Task: estimate the r²SCAN shifted to the HSE06 gap result for NaAgCl₂ (R-3m).
Answer: refractive index at long wavelengths 1.79, electronic permittivity 3.21, refractive index at 589 nm 1.82, birefringence at long wavelengths 0.008, birefringence at 589 nm 0.009 and Abbe number 39

Q: What does r²SCAN+rVV10 shifted to the HSE06 gap give for MgSbS₂I (C2/m)?
A: The refractive index at long wavelengths is 2.72, the electronic permittivity is 7.42, the refractive index at 589 nm is 3.09, the birefringence at long wavelengths is 0.270, the birefringence at 589 nm is 0.563 and the onset of direct absorption at 1 per μm is 2.05 eV.

Q: What does r²SCAN+rVV10 shifted to the HSE06 gap give for GdDyBr₆ (C2)?
A: The refractive index at long wavelengths is 1.84, the electronic permittivity is 3.37, the refractive index at 589 nm is 1.87, the birefringence at long wavelengths is 0.029, the birefringence at 589 nm is 0.032 and the Abbe number is 31.

Task: estimate the r²SCAN shifted to the HSE06 gap result for Nd4Ga2O9 (P21/c).
Answer: refractive index at long wavelengths 1.87, electronic permittivity 3.52, refractive index at 589 nm 1.91, birefringence at long wavelengths 0.017, birefringence at 589 nm 0.018 and Abbe number 41

Q: What does r²SCAN shifted to the HSE06 gap give for Na₂Rh₂ZrO₆ (C2/m)?
A: The refractive index at long wavelengths is 2.14, the electronic permittivity is 4.57, the refractive index at 589 nm is 2.21, the birefringence at long wavelengths is 0.285, the birefringence at 589 nm is 0.327 and the Abbe number is 21.

Task: estimate the r²SCAN+rVV10 shifted to the HSE06 gap result for Y(SH)₂I (P2₁/m).
Answer: refractive index at long wavelengths 2.19, electronic permittivity 4.78, refractive index at 589 nm 2.27, birefringence at long wavelengths 0.129, birefringence at 589 nm 0.148 and Abbe number 19

Q: What does r²SCAN+rVV10 shifted to the HSE06 gap give for C₁₃H₁₀Cl₂O₃S (P-1)?
A: The refractive index at long wavelengths is 1.79, the electronic permittivity is 3.19, the refractive index at 589 nm is 1.83, the birefringence at long wavelengths is 0.310, the birefringence at 589 nm is 0.344 and the Abbe number is 24.

Q: What does r²SCAN+U shifted to the HSE06 gap give for MnFe3V2(PO4)6 (P1)?
A: The refractive index at long wavelengths is 1.81, the electronic permittivity is 3.28, the refractive index at 589 nm is 1.86, the birefringence at long wavelengths is 0.078, the birefringence at 589 nm is 0.091 and the Abbe number is 22.